Within r²SCAN with HSE06 band edges, V(Pd) in BaPd2S4 (space group P2_1/m) (at (0.52, 0.25, 0.01), Wyckoff 2e, for the growth condition that minimizes the defect's E_f) (remark: further charges may be stable) is found to have a formation energy with Fermi level in mid gap of 1.61 eV.
HoI2Cl (space group C2/m) was studied in r²SCAN+rVV10, where its nearest neighbours (Ho–Cl) equals 2.63 Å and its nearest neighbours (Ho–I) equals 3.00 Å.
Within r²SCAN+rVV10, a Fd-3m ScNi2 (110)/Fm-3m CdF2 (110) junction is found to have a shortest distance across of 1.95 Å and an interface dipole of -0.294 eV.
F(Se) in Zn3Se2S (space group Cc) (4a site, fractional coordinates 0.38, 0.25, 0.63, growth limit where the defect forms most readily) was studied in r²SCAN with HSE06 band edges, where its formation energy with Fermi level in mid gap equals 1.11 eV.
ScTi2Ni9 (space group P4/mmm) was studied in DFT (r2SCAN), where its absorption of a small sphere in water (400 to 700 nm) equals 7.9 μm²/μm³ and its absorption of a small sphere in water (700 to 1350 nm) equals 1.8 μm²/μm³.
La2RhAuC (space group P4/mmm) was studied in DFT (r2SCAN), where its states at the Fermi level per eV per atom of its element (La 5d) equals 0.49, its states at the Fermi level per eV per atom of its element (La 4f) equals 0.063, its states at the Fermi level per eV per atom of its element (Rh 4d) equals 0.29, its states at the Fermi level per eV per atom of its element (Au 5d) equals 0.050 and its states at the Fermi level per eV per atom of its element (C 2p) equals 0.11.
Within r²SCAN with HSE06 band edges, Pt(Bi) in Bi2Pt2O7 pyrochlore (Δμ from equilibrium with the host's decomposition products) is found to have a formation energy with Fermi level at valence band top (charge +1) of 1.07 eV and a formation energy with Fermi level at valence band top (charge -1) of 2.45 eV.
AgGa(SO4)2 (space group C2/m) was studied in DFT (r2SCAN), where its field gradient Vzz (S) equals -3.18 ×10²¹ V/m², its field gradient's asymmetry (S) equals 0.22, its quadrupole coupling size (S) equals 5.34 MHz and its highest NQR line (S) equals 2.69 MHz.